crystal & theory & total spin moment [μB/formula unit] \\
\hline
Cu3Au-type CrPt$_{3}$ & DFT-LDA & 2.57 \\